{"compound": "amorphous Ta0.8Si0.2O1.46N0.63 on GaN", "method": "r²SCAN", "remark": "a learned potential made the glass", "density of the insulating layer [g/cm3]": 6.571, "relative permittivity of the insulating film at optical frequencies": 4.397}
{"compound": "AgCa", "space_group": "Cmcm", "method": "r²SCAN", "second-order elastic constant C11 [GPa]": 43.3, "second-order elastic constant C12 [GPa]": 31.0, "second-order elastic constant C13 [GPa]": 30.6, "second-order elastic constant C22 [GPa]": 53.9, "second-order elastic constant C23 [GPa]": 36.1, "second-order elastic constant C33 [GPa]": 60.1}
{"compound": "Zn6Cu8Rh", "space_group": "R-3", "method": "r²SCAN", "maximum ρλ over the transport axes [×10⁻¹⁶ Ω m²]": 12.5}
{"compound": "orthorhombic perovskite RhGdO3", "method": "r²SCAN", "distance to the convex hull [meV atom⁻¹]": 0.0, "atomisation energy per atom [eV atom⁻¹]": 5.98, "ρ_calc [g/cm3]": 8.76}
{"compound": "C12H12F4O8Zn", "space_group": "P-1", "system": "(101)-oriented surface, H (out of HF) termination above H, a half-occupied layer of H2C2O2, F (out of HF) and H2CF, from the bulk band edges", "method": "r2SCAN+rVV10", "valence band maximum below the vacuum level [eV]": 5.85}
{"compound": "GaCuPt2Sr", "space_group": "I-4m2", "method": "r²SCAN", "D(E_F) [per eV per atom]": 0.40}
{"compound": "Ni9MnVNb", "space_group": "R3m", "method": "r²SCAN", "remark": "metallic, and in good metals electrons carry most of the heat", "ratio of bulk to shear moduli (K/G)": 2.32, "longitudinal elastic wave velocity (v_l) [km/s]": 6.23, "shear-wave speed c_s [km/s]": 3.26, "average sound velocity [km/s]": 3.64, "Debye temperature [K]": 482, "glass limit of κ_lat [W/m·K]": 1.4}
{"compound": "TcP2O7", "space_group": "P2_1", "method": "r²SCAN", "distance to the convex hull [meV atom⁻¹]": 0.0, "atomisation energy per atom [eV atom⁻¹]": 5.43, "ρ_calc [g/cm3]": 3.42}
{"compound": "berlinite-type GaPO4", "method": "r²SCAN", "conduction-band Fröhlich electron–phonon coupling constant": 2.22, "electron polaron binding energy [meV]": 153, "electron effective mass including polaronic renormalisation [m_0]": 0.77, "valence-band Fröhlich constant": 13.4, "average LO phonon energy [meV]": 67}
{"compound": "C11H16N4O2S", "space_group": "P-1", "method": "r2SCAN+rVV10", "distance to the convex hull [meV atom⁻¹]": 229, "atomisation energy per atom [eV atom⁻¹]": 4.57, "ρ_calc [g/cm3]": 1.45}
{"compound": "Mn3Cd3S2Se4", "space_group": "P-3m1", "method": "PBEsol", "remark": "not the ground state", "C13 [GPa]": 40.24, "C33 [GPa]": 103.4, "C44 [GPa]": 35.59, "highest spin moment of any atom [Bohr magnetons]": 4.201, "Poisson's ratio ν_H in the Hill approximation": 0.266, "v_L (polycrystal) [km/s]": 4.110}
{"compound": "BiCa2Ba2SbO", "space_group": "I4mm", "method": "r2SCAN+rVV10", "magnitude of C_Q(Bi) [MHz]": 74.9, "highest ν_NQR(Bi) [MHz]": 12.5, "V_zz at the Sb nucleus [×10²¹ V/m²]": 2.77, "Sb quadrupolar asymmetry parameter η_Q": 0.00, "magnitude of C_Q(Sb) [MHz]": 36.4, "highest ν_NQR(Sb) [MHz]": 10.9}